Computed values

Formula, Space group, Theory, Remark, Result
cubic double perovskite Sr2MnMoO6, "Fm-3m, #225", DFT-PBEsol, doubtful, unit cell volume 457.9 Å³; number of formula units Z 4
NiPd, "Pm-3m, #221", PET-OMat-S (machine-learned potential), -, unit cell volume 26.33 Å³; number of formula units Z 1; volume per atom 13.17 Å³
Y2NiZnO6, "R-3, #148", DFT (r2SCAN), -, "unit cell volume (hexagonal axes, 30 atoms) 320.7 Å³"
Pd3Au2In3, "P6_3/mcm, #193", DFT (r2SCAN), -, unit cell volume 300.2 Å³; number of formula units Z 2; volume per atom 18.76 Å³
In2Ga3AsBi4, "R3m, #160", DFT-PBEsol, -, "unit cell volume (hexagonal axes, Z = 3) 969.0 Å³"
Zr2TiNi4Si4, "Imm2, #44", PET-OMat-S (machine-learned potential), -, unit cell volume 305.6 Å³; number of atoms in the cell 22
RbKGeSe3, "P-1, #2", r2SCAN+rVV10, -, unit cell volume (Z = 2) 386.5 Å³
tetragonal scheelite BiVO4, "I4_1/a, #88", optB88-vdW, -, unit cell volume 318.0 Å³; number of formula units Z 4
ordered Sn0.4Si0.6, "Imm2, #44", r2SCAN+SOC, -, unit cell volume (20 atoms) 510.9 Å³; volume per atom 25.55 Å³
VNbO4, C2/c, r2SCAN+D3(BJ)-ATM, -, unit cell volume (Z = 4) 240.1 Å³
MgAuIn, "F-43m, #216", LAK, -, unit cell volume (Z = 4) 281.9 Å³
K2DyBiS4, P2/m, r2SCAN+rVV10, -, unit cell volume 208.7 Å³; number of atoms in the cell 8; volume per atom 26.09 Å³